- MgO2 [Pnnm]: HSE06+BSE binding energy of the lowest direct exciton 2.822 eV, refractive index at 589 nm with excitons 1.715
- Pd3AuIn [Cmcm]: r2SCAN absorption of a small sphere in water (400 to 700 nm) 19 μm²/μm³, absorption of a small sphere in water (700 to 1350 nm) 5.8 μm²/μm³
- MgSe3Zn2(33-1) surface [Cc], terminated by MgSe3Zn2 over MgSe3Zn2, from the bulk band edges: HSE06 surface electron affinity 3.73 eV
- pyrochlore Nd2O7Pt2: r2SCAN formation energy -2.12 eV/atom
- Lu3TaNb2O12 [C2/c]: r2SCAN volume 11.8 Å³/atom
- Al2Ba2Ge2P [C2/m]: r2SCAN colour CIELAB (L*) 67, colour CIELAB (a*) 1, colour CIELAB (b*) -4, colour CIELAB (C*) 4
- CH6N6O [P21/c]: HSE06 calculated least direct gap 5.45 eV, calculated band gap with spin-orbit coupling 5.33 eV
- Ir2NiO6 [P321]: r²SCAN+U mean Bader charge (Ni) 1.43 e, mean Bader charge (Ir) 2.03 e, mean Bader charge (O) -0.91 e
- CeO8PaTi2 [I-4]: r2SCAN magnetisation 0.077 T
- R-3m Bi2Se3(0001) on Pnma K2SO4(100): r²SCAN+rVV10 with HSE06 band edges valence offset (film less substrate) 0.544 eV, conduction offset (film less substrate) -6.82 eV
- HfMn4P2 [P42/mnm]: r2SCAN states at the Fermi level 0.73 per eV per atom
- Ti5Li3 [P4/mmm]: PBEsol lowest optical phonon at the zone centre (negative if imaginary) 30.06 cm⁻¹
- AlCCo2Fe [P4/mmm], +2% (100) biaxial strain, out-of-plane dimension fixed: HSE06 (remark: doubtful: the reference from which the result counts may be unsound) lowest optical phonon at the zone centre (negative if imaginary) -75.62 cm⁻¹
- AlGePSr2 [P2_1/m], T/K = 300: r²SCAN+rVV10 lattice thermal conductivity (a) 1.8 W/(m K), lattice thermal conductivity (b) 4.4 W/(m K), lattice thermal conductivity (c) 1.6 W/(m K)
- K2LaBiO4 [P2/m]: r2SCAN energy above hull 57 meV/atom, cohesive energy 4.55 eV/atom, density 5.67 g/cm³, formation energy with spin-orbit coupling -2.078 eV/atom
- ordered K0.5Na2.5H2F [Cm]: SevenNet-0 (machine-learned potential) formation energy -1.00 eV/atom